Crystal & Symmetry & Theory & Result \\
\hline
12R-Cs2NaCrF6 & - & HSE06 hybrid DFT & largest absolute integrated magnetization in any Cr atomic sphere 2.44 μB \\
CrTiO4 & P21/c & HSE06 hybrid DFT & largest absolute integrated magnetization in any Cr atomic sphere 1.76 μB \\
TlBiCoCl6 & P312, #149 & HSE06 hybrid DFT & largest absolute integrated magnetization in any Co atomic sphere 2.70 μB \\
FeGaCl6 & Cm, #8 & HSE06 hybrid DFT & largest absolute integrated magnetization in any Fe atomic sphere 3.89 μB; largest absolute integrated magnetization in any Cl atomic sphere 0.20 μB \\